Q: What does HSE06 hybrid DFT give for molybdenum(VI) oxide [Cc] (remark: doubtful)?
A: The cell volume V is 225.7 Å³ and the number of atoms in the cell is 16.

Q: What does r2SCAN+U give for Cs3 Cu1 F9 Zn2 [C2/m]?
A: The cell volume V is 472.8 Å³, the number of formula units Z is 2 and the volume per atom is 15.76 Å³.